Crystal & Symmetry & Method & Result \\
\hline
trigonal Sc$_{3}$CSbN & P$\bar{3}$m1, no. 164 & r2SCAN & mean Bader charge (Sc) 1.69 e; mean Bader charge (C) -2.14 e; mean Bader charge (Sb) -0.95 e; mean Bader charge (N) -1.98 e \\
monoclinic MoLi$_{2}$OF$_{5}$ & Cm, no. 8 & r2SCAN+U & mean Bader charge (Li) 0.92 e; mean Bader charge (Mo) 2.84 e; mean Bader charge (O) -0.89 e; mean Bader charge (F) -0.76 e \\
InSn3Bi & Pnma & r2SCAN+rVV10 & mean Bader charge (In) 0.18 e; mean Bader charge (Sn) 0.00 e; mean Bader charge (Bi) -0.19 e \\
hexagonal Sn$_{2}$Ni$_{3}$Y & P$\bar{6}$2m, no. 189 & r2SCAN & mean Bader charge (Y) 1.74 e; mean Bader charge (Ni) -0.53 e; mean Bader charge (Sn) -0.08 e \\
SrPtCuSb2 & P4/nmm & r2SCAN & mean Bader charge (Sr) 1.45 e; mean Bader charge (Pt) -1.20 e; mean Bader charge (Cu) -0.09 e; mean Bader charge (Sb) -0.08 e \\
rhombohedral NiBa$_{2}$Ge & R3m, no. 160 & r2SCAN+rVV10 & mean Bader charge (Ba) 0.80 e; mean Bader charge (Ni) -0.58 e; mean Bader charge (Ge) -1.02 e \\
SrZrSiO5 & C2/c & r2SCAN & mean Bader charge (Sr) 1.66 e; mean Bader charge (Zr) 2.72 e; mean Bader charge (Si) 3.31 e; mean Bader charge (O) -1.54 e \\
tetragonal RbCsGeI$_{4}$ & I4mm, no. 107 & r2SCAN+rVV10 & mean Bader charge (Cs) 0.83 e; mean Bader charge (Rb) 0.86 e; mean Bader charge (Ge) 0.74 e; mean Bader charge (I) -0.61 e \\
orthorhombic Zn$_{4}$Y & Cmcm, no. 63 & r2SCAN & mean Bader charge (Y) 1.71 e; mean Bader charge (Zn) -0.43 e \\
LiOsWO6 & P42nm & r2SCAN & mean Bader charge (Li) 0.91 e; mean Bader charge (Os) 2.46 e; mean Bader charge (W) 3.11 e; mean Bader charge (O) -1.08 e \\
rhombohedral ZnSnS$_{3}$O$_{12}$ & R3c, no. 161 & r2SCAN & mean Bader charge (Zn) 1.56 e; mean Bader charge (Sn) 2.79 e; mean Bader charge (S) 4.14 e; mean Bader charge (O) -1.40 e \\
CaLa2Zn & P4/mmm & r2SCAN & mean Bader charge (Ca) 0.98 e; mean Bader charge (La) 0.29 e; mean Bader charge (Zn) -1.57 e \\
orthorhombic Ag$_{10}$LaSr & Pmmm, no. 47 & r2SCAN & mean Bader charge (Sr) 1.43 e; mean Bader charge (La) 1.59 e; mean Bader charge (Ag) -0.30 e \\
orthorhombic Sc$_{4}$CCl$_{6}$ & Pbam, no. 55 & r2SCAN & mean Bader charge (Sc) 1.74 e; mean Bader charge (C) -2.38 e; mean Bader charge (Cl) -0.76 e \\
tetragonal SnTaZr & I4/mmm, no. 139 & r2SCAN & mean Bader charge (Zr) 1.31 e; mean Bader charge (Ta) 0.19 e; mean Bader charge (Sn) -1.50 e \\
YAu2O4 & C2/c & r2SCAN & mean Bader charge (Y) 2.30 e; mean Bader charge (Au) 0.97 e; mean Bader charge (O) -1.06 e \\